According to r2SCAN+DMFT at 600 K with no U on the anions, paramagnetic, at long wavelengths, V2LiO5 in No. 31 has a long-wave refractive index by DMFT of 2.48.